ikunolite (Bi4S3) (space group R-3m) by r2SCAN+rVV10 -> Bi c-axis RMS displacement at 298 K 0.141 angstrom, root mean square atomic displacement (Bi, ⊥ c, 298 K) 0.119 angstrom, S c-axis RMS displacement at 298 K 0.121 angstrom, root mean square atomic displacement (S, ⊥ c, 298 K) 0.123 angstrom
Ti5Se4 (space group I4/m, tetragonal) by r²SCAN -> Ti c-axis RMS displacement at 298 K 0.081 angstrom, root mean square atomic displacement (Ti, ⊥ c, 298 K) 0.077 angstrom, Se c-axis RMS displacement at 298 K 0.075 angstrom, root mean square atomic displacement (Se, ⊥ c, 298 K) 0.079 angstrom
Sn2Rh (space group I4/mcm, tetragonal) by r²SCAN -> Rh c-axis RMS displacement at 298 K 0.071 angstrom, root mean square atomic displacement (Rh, ⊥ c, 298 K) 0.096 angstrom, Sn c-axis RMS displacement at 298 K 0.088 angstrom, root mean square atomic displacement (Sn, ⊥ c, 298 K) 0.078 angstrom
CuAu-ordered copper aluminum disulfide by r²SCAN -> Cu c-axis RMS displacement at 298 K 0.119 angstrom, root mean square atomic displacement (Cu, ⊥ c, 298 K) 0.120 angstrom, Al c-axis RMS displacement at 298 K 0.092 angstrom, root mean square atomic displacement (Al, ⊥ c, 298 K) 0.089 angstrom, S c-axis RMS displacement at 298 K 0.088 angstrom, root mean square atomic displacement (S, ⊥ c, 298 K) 0.090 angstrom
MgCd2S3 (space group Cmc21) by r²SCAN -> RMS atomic displacement (S, a axis, 298 K) 0.112 angstrom, rms vibrational amplitude of S in the b direction at 298 K 0.112 angstrom, S c-axis RMS displacement at 298 K 0.120 angstrom
CuSr2O2Cl (space group R-3m, rhombohedral) by r²SCAN -> Cl c-axis RMS displacement at 298 K 0.109 angstrom, root mean square atomic displacement (Cl, ⊥ c, 298 K) 0.126 angstrom
La3SbN2 (space group Pmmn, orthorhombic) by r²SCAN -> RMS atomic displacement (La, a axis, 298 K) 0.094 angstrom, rms vibrational amplitude of La in the b direction at 298 K 0.097 angstrom, La c-axis RMS displacement at 298 K 0.097 angstrom, RMS atomic displacement (Sb, a axis, 298 K) 0.092 angstrom, rms vibrational amplitude of Sb in the b direction at 298 K 0.108 angstrom, Sb c-axis RMS displacement at 298 K 0.107 angstrom
ilmenite nickel titanate by r2SCAN+U -> Ni c-axis RMS displacement at 298 K 0.065 angstrom, root mean square atomic displacement (Ni, ⊥ c, 298 K) 0.064 angstrom, Ti c-axis RMS displacement at 298 K 0.062 angstrom, root mean square atomic displacement (Ti, ⊥ c, 298 K) 0.061 angstrom, O c-axis RMS displacement at 298 K 0.073 angstrom, root mean square atomic displacement (O, ⊥ c, 298 K) 0.068 angstrom
K2Co3V2O8(OH)2 (space group C2/m) by r2SCAN+U -> RMS atomic displacement (V, a axis, 298 K) 0.080 angstrom, rms vibrational amplitude of V in the b direction at 298 K 0.078 angstrom, V c-axis RMS displacement at 298 K 0.073 angstrom, RMS atomic displacement (O, a axis, 298 K) 0.099 angstrom, rms vibrational amplitude of O in the b direction at 298 K 0.102 angstrom, O c-axis RMS displacement at 298 K 0.092 angstrom
IrRuInBa3O9 (space group P63mc, hexagonal) by r²SCAN -> Ba c-axis RMS displacement at 298 K 0.091 angstrom, root mean square atomic displacement (Ba, ⊥ c, 298 K) 0.083 angstrom, In c-axis RMS displacement at 298 K 0.059 angstrom, root mean square atomic displacement (In, ⊥ c, 298 K) 0.059 angstrom, Ru c-axis RMS displacement at 298 K 0.057 angstrom, root mean square atomic displacement (Ru, ⊥ c, 298 K) 0.058 angstrom
CuSnIrS4 (space group Imma) by r²SCAN -> RMS atomic displacement (Ir, a axis, 298 K) 0.062 angstrom, rms vibrational amplitude of Ir in the b direction at 298 K 0.057 angstrom, Ir c-axis RMS displacement at 298 K 0.060 angstrom, RMS atomic displacement (S, a axis, 298 K) 0.076 angstrom, rms vibrational amplitude of S in the b direction at 298 K 0.072 angstrom, S c-axis RMS displacement at 298 K 0.072 angstrom
In2Zn3Te6 (space group R3, rhombohedral) by r2SCAN+rVV10 -> Zn c-axis RMS displacement at 298 K 0.138 angstrom, root mean square atomic displacement (Zn, ⊥ c, 298 K) 0.131 angstrom, In c-axis RMS displacement at 298 K 0.125 angstrom, root mean square atomic displacement (In, ⊥ c, 298 K) 0.126 angstrom, Te c-axis RMS displacement at 298 K 0.119 angstrom, root mean square atomic displacement (Te, ⊥ c, 298 K) 0.116 angstrom
RbCaSb (space group P4/nmm) by r2SCAN+rVV10 -> Rb c-axis RMS displacement at 298 K 0.155 angstrom, root mean square atomic displacement (Rb, ⊥ c, 298 K) 0.198 angstrom, Ca c-axis RMS displacement at 298 K 0.143 angstrom, root mean square atomic displacement (Ca, ⊥ c, 298 K) 0.114 angstrom, Sb c-axis RMS displacement at 298 K 0.130 angstrom, root mean square atomic displacement (Sb, ⊥ c, 298 K) 0.121 angstrom